Simulation summary

Compound; Symmetry; Theory; Position of the reflectivity dip [nm]; dip reflectance [%]
trigonal TiTa3Ge2C2; #156; DFT-r2SCAN; 410; 44
Y2ZnGa2; P4/mbm; DFT-r2SCAN; 540; 45
TiMoSn4; I4/mcm; DFT-r2SCAN; 500; 46
NbPt2Cu; Pmmn; DFT-r2SCAN; 420; 52
hexagonal In2Bi; #194; r²SCAN+rVV10; 650; 74
tetragonal MgGaBi2; #123; r²SCAN+rVV10; 560; 62
tetragonal Ta2PtAl; #99; DFT-r2SCAN; 700; 56
rhombohedral Zr2PTe; #160; DFT-r2SCAN; 480; 36
monoclinic SrLa5P6; #12; r²SCAN+rVV10; 410; 26
tetragonal BaRuGe3; #107; DFT-r2SCAN; 460; 38
Ba2Sr2Pd; P4/mmm; DFT-r2SCAN; 460; 30
PdGe2; Cmce; DFT-r2SCAN; 740; 58
CaCu2As2; I4/mmm; DFT-r2SCAN; 630; 41
Sr2PtCu3As4; P-4m2; DFT-r2SCAN; 540; 32
tetragonal Y4Ga2O; #139; DFT-r2SCAN; 480; 41
monoclinic Y3Ni2Ge4; #12; DFT-r2SCAN; 510; 36
cubic CmO2; #225; DFT-r2SCAN; 440; 8
hexagonal Zr5Rh3; #193; DFT-r2SCAN; 460; 50
orthorhombic Pt2TiIn; #59; DFT-r2SCAN; 490; 48
Y3SbSe2; Immm; r²SCAN+rVV10; 630; 13
Sc4Cu3Au; Pmmm; DFT-r2SCAN; 480; 27
YMg2Pd4Sn; R-3m; DFT-r2SCAN; 530; 44
monoclinic Mg8PtBi2; #12; DFT-r2SCAN; 630; 52
hexagonal Hf2InB; #194; DFT-r2SCAN; 470; 38